Computed values

crystal	space group	functional	result
DyGeTi	P4/nmm, #129	r2SCAN	unit cell volume (6 atoms) 125.5 Å³
SnGeSeTe	R3m	r2SCAN	unit cell volume (hexagonal axes) 337.9 Å³; number of formula units Z 3
BaN$_2$Ti	P2$_1$/c, #14	r2SCAN	unit cell volume (Z = 4) 287.8 Å³
W2MoTe6	Cmcm	r2SCAN+rVV10	conventional cell volume (36 atoms) 924.8 Å³
BaSc2B2O7	R32	MACE-MPA-0 (machine-learned potential)	cell volume V (hexagonal axes, Z = 3) 653.1 Å³
F$_6$Fr$_2$Hg	Fm$\bar{3}$m, #225	r2SCAN	unit cell volume 813.6 Å³; number of atoms in the cell 36
C$_2$Ge$_2$HfSi$_3$	Pm, #6	PBE	cell volume (Z = 1) 122.2 Å³
Sc2In3Al3N8	Cmm2	PET-OMAD-S (machine-learned potential)	cell volume V 420.6 Å³; number of atoms in the cell 32
MnO$_3$Sr$_2$	Pnma, #62	r2SCAN+U	cell volume V 368.6 Å³; number of atoms in the cell 24; volume per atom 15.36 Å³
indium vanadate-I	-	r2SCAN	unit cell volume (48 atoms) 662.9 Å³; volume per atom 13.81 Å³
Sc$_3$Si$_2$	P4/mbm, #127	r2SCAN	unit cell volume (Z = 2) 193.8 Å³
CdGaSrZn$_2$	I4mm, #107	r2SCAN	unit-cell volume 218.4 Å³; number of formula units Z 2; volume per atom 21.84 Å³